DFT results

[r2SCAN+rVV10] Sn₃Bi in Fm3̄m, #225: unit cell volume = 443.0 Å³, number of atoms in the cell = 16, volume per atom = 27.69 Å³
[r2SCAN+rVV10] SrIrIn2 in Cmcm: unit cell volume (16 atoms) = 380.6 Å³
[r2SCAN] Fe₃GaC in R3̄m, #166: unit cell volume (hexagonal axes) = 169.2 Å³, number of formula units Z = 3
[HSE06] perovskite EuMnO₃: unit cell volume = 234.0 Å³, number of atoms in the cell = 20
[PBE] Ca₂Si₃B in R32, #155: unit cell volume (hexagonal axes) = 675.1 Å³, number of formula units Z = 6
[HSE06] SrAg3 in R-3m: unit cell volume (hexagonal axes) = 310.8 Å³, number of atoms in the cell = 12
[PBEsol] Pd3AgO6 in Cmmm: unit cell volume (Z = 2) = 226.0 Å³
[vdW-DF-cx] FeCu in P4/mmm, #123: unit cell volume (Z = 1) = 22.84 Å³, volume per atom = 11.42 Å³
[r2SCAN] CaScMg₂ in P4/mmm, #123: unit cell volume (4 atoms) = 108.0 Å³
[r2SCAN+rVV10] Y3Lu3Al2O2 in Fmmm: unit cell volume (Z = 4) = 798.2 Å³
[PBEsol] PtPdSi₂ in Fm3̄m, #225: unit cell volume (16 atoms) = 223.1 Å³
[PET-OMat-S (machine-learned potential)] chalcopyrite LiInTe₂ in I4̄2d, #122: unit cell volume = 546.2 Å³, number of formula units Z = 4
[r2SCAN] ErAu4 in I4/m: unit cell volume (10 atoms) = 189.7 Å³, volume per atom = 18.97 Å³
[r2SCAN] MoCo2B4 in Immm: unit cell volume (Z = 2) = 113.4 Å³
[r2SCAN] B20 RuGe in P2₁3, #198: unit cell volume (8 atoms) = 114.4 Å³
[r2SCAN+rVV10] LaRu4Bi12 in Im-3: unit cell volume (Z = 2) = 905.1 Å³
[r2SCAN+U] FeSbO₄ in P2/c, #13: unit cell volume (12 atoms) = 148.8 Å³
[r2SCAN+SOC] LaScGa₄ in P6/mmm, #191: unit cell volume = 121.9 Å³, number of formula units Z = 1
[PET-OMat-S (machine-learned potential)] InGaS₂ in I4/mcm, #140: unit cell volume = 385.3 Å³, number of formula units Z = 4
[PET-OMat-S (machine-learned potential)] Ti₂Ru₂In in P4/mbm, #127: unit cell volume (Z = 2) = 165.8 Å³
[r2SCAN] Ba₆Ca₆Mg(CO₃)₁₃ in R3, #146: unit cell volume (hexagonal axes, Z = 3) = 2508 Å³
[LDA] SnPo in F4̄3m, #216: unit cell volume = 366.3 Å³, number of formula units Z = 4
[PET-OMAD-S (machine-learned potential)] Ta₆Mo in I4/mmm, #139: unit cell volume (14 atoms) = 242.0 Å³
[PET-OMat-S (machine-learned potential)] ordered In₀.₆₂₅Al₀.₃₇₅N in P3m1, #156: unit cell volume (16 atoms) = 223.4 Å³